[r²SCAN] La4Mg3Rh2 (space group P2/m): C44 = 26.1 GPa, C55 = 24.4 GPa, C66 = 23.6 GPa, C15 = 3.6 GPa, C25 = 2.1 GPa, C35 = 2.2 GPa
[r²SCAN] Ca2BiInO6 (space group P21/c), at 300 K: intragranular κ_lat along the a axis (grain size 100 nm) = 2.0 W/mK, intragranular κ_lat along the b axis (grain size 100 nm) = 2.1 W/mK, phonon thermal conductivity in the c direction inside one 100 nm grain = 2.2 W/mK
[r²SCAN] BaNiIr2 (space group R-3m): C11 = 280 GPa, C12 = 99.0 GPa, C13 = 19.8 GPa, C33 = 155 GPa, C44 = 11.5 GPa, C14 = 3.4 GPa
[a fit to the RPA's screening (on r²SCAN's bands)] LiAl3GeSb2 (space group P3m1): screening parameter μ = 1.13 Å⁻¹
[r²SCAN+rVV10 with HSE06 band edges] 2H-molybdenum disulfide, interstitial P, under the most favorable growth conditions for the defect: defect formation energy E^f for a mid-gap Fermi level = 2.87 eV
[r²SCAN with HSE06 band edges] SrCu2O4 (space group I41/a), substitutional Er on the Sr site, μi fixed by the host's decomposition phases (remark: further charges may be stable): formation energy at the VBM for charge state +1 = -1.56 eV
[r²SCAN] Ba2AuGa3Sn4 (space group P-4m2): interband ε2 at 0.5 eV = 53, interband ε2 at 0.75 eV = 31, interband ε2 at 1 eV = 18, interband ε2 at 1.25 eV = 22, interband ε2 at 1.5 eV = 25, interband ε2 at 2 eV = 25
[HSE] Ti5V3C4 (space group Cm), neutral Ti-site vacancy (site 4 of 5), 36-atom supercell, elemental reference states (remark: doubtful: it includes the strain energy of another functional's geometry): E_form = 4.83 eV